Simulation summary

aluminum monoselenide (space group P63/mmc, #194); HSE06 hybrid DFT; unit cell volume: 221.8 Å³; number of atoms in the cell: 8
A15 Nb3Pt (space group Pm-3n, #223); DFT-LDA; unit cell volume (8 atoms): 132.8 Å³